Calculated properties

Compound  Method  Result
B in Ge(001) at +1.5% strain under Sb at Δμ = −0.2 eV  VASP (PBE)  surface energy (E_surf) 0.404 J/m^2; clearing chemical potential -0.641 eV; distance to the nearest phase boundary 0.44 eV; segregation energy E_seg 0.526 eV
Sn in +2% strained Si(001) in the presence of Br (Δμ = −0.48 eV)  r2SCAN meta-GGA  surface energy (E_surf) 0.790 J/m^2; clearing chemical potential -1.10 eV; average surface stress f 0.0889 N/m; distance to the nearest phase boundary 0.60 eV